Calculated properties

C10H10BrO5P (P-1) by r2SCAN+rVV10 => cell volume V (54 atoms) 536.8 Å³
AlSb by PBEsol => cell volume V 233.3 Å³, number of formula units Z 4
ClSV (C2/m) by rev-vdW-DF2 => cell volume V (12 atoms) 217.9 Å³
CoLaSi (P4/nmm) by PBEsol => cell volume V (6 atoms) 114.5 Å³, volume per atom 19.09 Å³
CdMg4Se4Te (Imm2) by PET-OMat-S (machine-learned potential) => cell volume V 576.4 Å³, number of formula units Z 2
Rb2S3TeY2 (P3m1) by r2SCAN+rVV10 => cell volume V 233.2 Å³, number of atoms in the cell 8, volume per atom 29.15 Å³
SrMg3Si3 (Cmcm) by r²SCAN => cell volume V 616.0 Å³, number of formula units Z 4, volume per atom 22.00 Å³
27H-CSi by Tersoff (force field) => cell volume V (54 atoms) 529.1 Å³, volume per atom 9.797 Å³
HfTi2Rh2NiAl3 (Amm2) by PBEsol => cell volume V 270.2 Å³, number of atoms in the cell 18
calcite BLuO3 (R-3c) by PET-OMAD-S (machine-learned potential) => cell volume V (hexagonal axes, 30 atoms) 347.8 Å³
MgPtZn (Imma) by PBEsol => cell volume V 191.2 Å³, number of formula units Z 4, volume per atom 15.93 Å³
AlBInSb3 (P3m1) by MACE-MPA-0 (machine-learned potential) => cell volume V (6 atoms) 167.5 Å³
Ga5In5La2Pt (I-4m2) by PET-OMat-S (machine-learned potential) => cell volume V (26 atoms) 636.5 Å³
GeLi2O3 (Cmc2_1) by r²SCAN => cell volume V (24 atoms) 252.6 Å³
Al2Fe7Ga2 (P-6m2) by PBE => cell volume V 142.6 Å³, number of formula units Z 1, volume per atom 12.97 Å³
BrCsHRb (R3m) by PBEsol => cell volume V (hexagonal axes, 12 atoms) 430.9 Å³